When tetragonal Mg₂La₃In intermetallic [P4/mmm] is calculated with SevenNet-0 (machine-learned potential), the V/N is 31.1 Å^3/atom.
We ran rMS-RPBEl on tetragonal Cu₂AgZn intermetallic [P4/mmm] and found that its V/N is 13.5 Å^3/atom.